Sr7PbRh8Te8O48 (space group P1) by r²SCAN (remark: the magnetic order is undecided) => max. atomic moment 0.50 μB, saturation magnetisation μ_0M_s 0.02 T, magnetic energy difference ΔE = E_other − EFM (lowest-energy other order) -1 meV per magnetic atom
Al4C2SeS (space group I-4), Co(Al) by r2SCAN with HSE06 band edges => free-to-bound emission linewidth at room temperature (hole capture in charge state -1) 0.34 eV
Bi3NF6 (space group Pbcm) by r²SCAN => distance to the convex hull 66 meV per atom, energy of cohesion 3.72 eV atom⁻¹, theoretical density 8.15 g cm⁻³, formation energy with SOC -1.882 eV atom⁻¹
amorphous silicon germanium niobium oxide (Ge/(Si+Ge+Nb) = 0.26, Nb/(Si+Ge+Nb) = 0.11) by r2SCAN+rVV10 (remark: a learned potential made the glass) => specific heat capacity in the harmonic approximation at 500 K 0.773 J g⁻¹ K⁻¹, specific heat capacity in the harmonic approximation at 600 K 0.818 J g⁻¹ K⁻¹
TlEuMo2O8 (space group P4/nnc), (101) surface, ending in half a plane of Tl over O, from the bulk band edges by HSE06 => valence band maximum below the vacuum level 8.31 eV
AgBiZrS4 (space group Imma), electron transport by r2SCAN with spin–orbit coupling (remark: The undoped crystal's own electrons and holes change the coefficient by 10 μV/K or more up to 10¹⁸ per cm³ at 900 K, and the second set's often at heavier doping and lower temperature too. Those values hang on the gap, and on giving electrons and holes the same relaxation time. r2SCAN usually makes a gap too narrow. HSE06 gives these bands a gap of 1.32 eV) => (S²σ/τ)_max at room temperature subject to abs(S) ≥ 100 μV/K 6.2 ×10¹⁰ W/(m K² s)
rutile nickel fluoride, T/K = 600 by r2SCAN+U => cutoff frequency for 50% of the phonon heat transport in 100 nm grains 124 cm-1, cutoff frequency for 90% of the phonon heat transport in 100 nm grains 241 cm-1
Rb3Mg2SnF9 (space group P-3m1) by r²SCAN => energy spacing of the two uppermost valence bands 2.75 eV
Ta10MoW (space group C2/m), +1.5% biaxial strain in the (001) plane, other dimensions held by EAM (force field) => lowest Γ-point phonon frequency excluding acoustic modes (imaginary reported as negative) 72.99 cm-1
Mg2MnTe3 (space group Cc), T/K = 300 by r2SCAN+rVV10 => cubic-to-harmonic force ratio in percent at classical thermal displacements 23, percent of heat-carrying phonon scattering due to four-phonon processes 24
Sc3AgN (space group Pm-3m) by r²SCAN => max. atomic moment 0.14 μB, saturation magnetisation μ_0M_s 0.16 T, abs((N_↑ − N_↓)/(N_↑ + N_↓)) at EF 62 %, magnetic energy difference ΔE = E_other − EFM (lowest-energy other order) 19 meV per magnetic atom
Ga4SnTe7 (space group Pmn21) by r2SCAN+rVV10 => distance to the convex hull 33 meV per atom, energy of cohesion 3.10 eV atom⁻¹, theoretical density 5.38 g cm⁻³, formation energy with SOC -0.330 eV atom⁻¹
ZrNiSi (space group Imm2), Hf(Zr) (site 1 of 2), 1 in every 8 substituted by r2SCAN+rVV10 (remark: doubtful: it includes the strain energy of another functional's geometry) => energy of substitution 0.13 eV
zinc-blende ZnS (space group F-43m) by rev-vdW-DF2 => enthalpy of formation -0.86 eV atom⁻¹; vs observed: formation enthalpy -206 kJ/mol, or -1.068 eV/atom (zincblende, 298.15 K)
alpha-AgVO3 (space group C2/c) by r²SCAN => elastic shear modulus 9.8 GPa, Young's modulus E 27.2 GPa, Poisson coefficient 0.39, theoretical density 4.76 g cm⁻³, inverse volume compressibility 35.8 GPa, elastic anisotropy index Aᵁ 3.1; vs observed: AgVO3 (orthorhombic): density 5200 kg/m³
PbGe3Te4 (space group Pm-3m) by optB88-vdW (remark: doubtful: it includes the strain energy of another functional's geometry) => enthalpy of formation -0.15 eV atom⁻¹
C40 vanadium disilicide (space group P6222), +0.75% shear deformation between [11-20] and [1-100] by GGA-PBEsol => lowest Γ-point phonon frequency excluding acoustic modes (imaginary reported as negative) 156.4 cm-1
C5H4ClGeNOS (space group P21/c) by r2SCAN+rVV10 => enthalpy of formation -0.16 eV atom⁻¹
YNi3Al2 (space group P6/mmm) by r²SCAN => unscreened plasma frequency 5.37 eV, Fermi velocity vF (rms) 6.07 ×10⁵ m/s, product of electrical resistivity ρ and carrier mean free path λ 11.0 ×10⁻¹⁶ Ω m², minimum unscreened plasma frequency 3.53 eV, maximum plasma frequency 7.85 eV, ρλ product along the best axis 5.73 ×10⁻¹⁶ Ω m²
TlMg15ScSi7O32 (space group Cm) by r2SCAN0 => theoretical density 4.08 g cm⁻³, E_hull (compound itself excluded from the hull) 70 meV per atom
BePH (space group C2/m) by HSE06 => computed E_gap 2.27 eV
ordered Cd0.25Zn0.75S (space group I-42m) by r²SCAN => K0 73 GPa
BaMg2Ag2Ga2 (space group R-3m) by PET-OMat-S (machine-learned potential) => K0 43 GPa
YPSe3S (space group P-1), (010) surface, ending in half a plane of S over Y, from the bulk band edges by HSE06 => surface electron affinity 4.41 eV